DFT results

At the r2SCAN meta-GGA level, V3Co2Ru4Be3 (P-3m1, No. 164) shows a magnetic moment per atom of 0.00 μ_B/atom.
At the r2SCAN meta-GGA level, CsNdNb2O7 (P4/mmm, No. 123) (remark: 4f moments left out) shows a magnetic moment per atom of 0.00 μ_B/atom.
At the r2SCAN meta-GGA level, Co6RhPd (P-6m2, No. 187) shows a magnetic moment per atom of 1.54 μ_B/atom.
According to r2SCAN+U+rVV10, NaMnO2 (Pnma) has a magnetic moment per atom of 0.00 μ_B/atom.